Calculated properties

1. MgNaAs (P4/nmm, No. 129): r2SCAN net spin moment 0.0 Bohr magnetons per atom
2. zircon-type HfSiO4, interstitial Be diffusion, 2+ charge state: r2SCAN E_mig along [0 0 1] 0.36 eV, 3D migration energy Em (upper bound) 2.84 eV